Calculated properties

NbZrMoHfO8 [P2] by PBEsol (remark: another spin order may be lower) => total magnetic moment 2.86 μB per formula unit
MnAu4Ag [P4/mmm] by LDA (VWN) (remark: not the ground state) => total magnetic moment 4.22 μB per formula unit